LDA predicts that cubic Ba2IrPdO6 [Fm-3m] (remark: not the ground state) has a density of states N(E) averaged over approximately EF ± 0.2 eV of 1.256 states/eV per atom.

HSE06 predicts that tetragonal K2NaCeF8 [I-4m2] has a computed band gap Eg of 0.24 eV.